DFT results

L12 Pd3Cr, ε_biax = +1.6% in the (001) plane, all other strains zero by MACE-MPA-0 (machine-learned potential) -> E_strained − E_unstrained 7.693 meV per atom, direction-averaged in-plane stress σ_ip (positive for tension) 4.860 GPa